First-principles data

formula; space group; theory; remark; result
Al2MoO6; P42/mnm; r²SCAN+U; -; "volume of the unit cell 172.6 Å³; number of atoms in the cell 18"
B2AsP; Cm; r2SCAN; -; "unit cell volume (Z = 4) 202.2 Å³; volume per atom 12.64 Å³"
Ca3HfMoO7; I4mm; r2SCAN; -; unit-cell volume (Z = 2) 317.4 Å³
Be4Al5B11O28; P2; r2SCAN; -; "unit cell volume 397.0 Å³; number of formula units Z 1; volume per atom 8.270 Å³"
AgCuB2S4; R3; HSEsol; -; "volume of the unit cell (hexagonal axes, Z = 9) 1317 Å³; volume per atom 18.29 Å³"
Ba2InPO6; Fm-3m; LAK; -; "volume of the conventional unit cell 507.5 Å³; number of atoms in the cell 40"
PmRh6BBi; F-43m; r2SCAN; -; "unit cell volume 552.6 Å³; number of atoms in the cell 36"
Re2BC; P-6m2; r2SCAN; -; "conventional cell volume 163.0 Å³; number of formula units Z 4; volume per atom 10.19 Å³"
Sr4CaMgAl4N8; C2; r2SCAN; -; "unit-cell volume 507.6 Å³; number of atoms in the cell 36"
SnTiMoTe6; Cm; rev-vdW-DF2; -; cell volume (18 atoms) 493.1 Å³
Ac2CoPuO8; P-1; r²SCAN+U; -; unit cell volume (Z = 1) 182.2 Å³
WRu4Al3; I4/mmm; r2SCAN; -; "conventional cell volume 218.6 Å³; number of atoms in the cell 16"
InGaS3; Cmc21; r2SCAN; -; unit cell volume (20 atoms) 463.0 Å³
VNbCN; P3m1; PBEsol; -; conventional cell volume (4 atoms) 39.44 Å³
3R-copper indium oxide; -; AM05; -; unit cell volume (hexagonal axes, Z = 3) 164.9 Å³
Rb2PdF6; Fm-3m; PBEsol; -; "cell volume 627.0 Å³; number of formula units Z 4; volume per atom 17.42 Å³"
Ti4MnBi2; I4/mcm; PET-OMat-S (machine-learned potential); -; "volume of the conventional unit cell 560.3 Å³; number of formula units Z 4"
ScTaO4; Cmmm; PBEsol; -; "volume of the conventional unit cell 141.4 Å³; number of formula units Z 2; volume per atom 11.78 Å³"
orthorhombic nickel monosilicide; Pnma; r²SCAN+rVV10; -; volume of the unit cell (8 atoms) 94.52 Å³
CaRuB; P4/nmm; HISS; -; "volume of the unit cell 130.2 Å³; number of atoms in the cell 6"
Cd2SnGeAs4; I-42m; LDA; -; "unit cell volume 412.6 Å³; number of formula units Z 2"
DyZnAl; P63/mmc; r2SCAN; -; "unit-cell volume 122.6 Å³; number of atoms in the cell 6"
lanthanum diantimonide (LaSb2); P4/nmm; r2SCAN; doubtful: it relaxed to a cell whose proportions differ from the given one's by over 8%; "volume of the conventional unit cell 186.6 Å³; number of atoms in the cell 6"
GaSiS3; P-31m; r²SCAN+rVV10; -; unit cell volume (10 atoms) 199.4 Å³